Computed values

DFT-r2SCAN gives Mg2Ir2In (P4/mbm) a cell volume of 182.9 Å³ and a number of atoms in the cell of 10.

DFT-PBE gives tetragonal Si1 V1 Zr1 (P4/nmm, No. 129) a unit cell volume of 98.49 Å³ and a number of formula units Z of 2.

r²SCAN+U+rVV10 gives trigonal Ag2 Br9 K3 Mn1 (P-3m1, No. 164) a unit cell volume (15 atoms) of 446.4 Å³ and a volume per atom of 29.76 Å³.

DFT-r2SCAN gives hexagonal Cu1 Sn1 Y1 (P6_3mc, No. 186) a cell volume V (6 atoms) of 129.1 Å³ and a volume per atom of 21.51 Å³.

DFT-r2SCAN gives orthorhombic B4 Mg1 Sc1 (Immm, No. 71) a conventional cell volume of 118.0 Å³ and a number of atoms in the cell of 12.

r²SCAN+rVV10 predicts that monoclinic Bi2 Rb3 Sb1 Te6 (C2/m, No. 12) has a unit cell volume of 906.7 Å³ and a number of formula units Z of 2.

SevenNet-0 (machine-learned potential) gives tetragonal C1 Cu1 La2 Pt1 (P4/mmm, No. 123) a unit cell volume (5 atoms) of 113.3 Å³ and a volume per atom of 22.65 Å³.

PET-OMAD-S (machine-learned potential) predicts that trigonal Hf2 N6 Nb1 Zr3 (P3m1, No. 156) has a unit cell volume of 136.4 Å³ and a number of atoms in the cell of 12.